Simulation summary

r²SCAN with HSE06's shift predicts that a-Si0.82Al0.18O0.916N0.663 (remark: a learned potential made the glass) has a computed E_g (Tauc) of 5.50 eV and a refractive index at 633 nm of 1.729.